| crystal | space group | theory | result |
|---|---|---|---|
| MgTaNi2 | P4/mmm | r²SCAN | conventional cell volume (Z = 1) 59.21 Å³ |
| In2SiO5 | Pnnm | HSE06 | conventional cell volume 457.9 Å³; number of atoms in the cell 32; volume per atom 14.31 Å³ |
| NdMnSi | P4/nmm | r²SCAN | conventional cell volume (6 atoms) 125.9 Å³; volume per atom 20.98 Å³ |
| Hf4Ta4Si9As3SeS3 | P4mm | r²SCAN | conventional cell volume (24 atoms) 395.0 Å³ |
| FeCo2Pt5Ni2 | P4/mmm | EAM (force field) | conventional cell volume 127.6 Å³; number of atoms in the cell 10; volume per atom 12.76 Å³ |
| BiTeF | P3m1 | r²SCAN+D3(BJ) | conventional cell volume (3 atoms) 74.24 Å³ |
| Pb2Ga2S5 | P-3m1 | LDA | conventional cell volume 184.1 Å³; number of formula units Z 1 |
| SnSi4C3Ge2 | Imm2 | r²SCAN+rVV10 | conventional cell volume (Z = 2) 319.6 Å³ |
| Rh2CdPb3 | Fmmm | r²SCAN | conventional cell volume 561.2 Å³; number of formula units Z 4 |
| Ba2Cu2Cd2S5 | C2/m | HSE06 | conventional cell volume 514.5 Å³; number of formula units Z 2 |
| ZnB2O4 | R-3 | r²SCAN | conventional cell volume (hexagonal axes, 126 atoms) 1061 Å³ |
| Na2ScPuO6 | R-3 | r²SCAN | conventional cell volume (hexagonal axes, 30 atoms) 380.7 Å³; volume per atom 12.69 Å³ |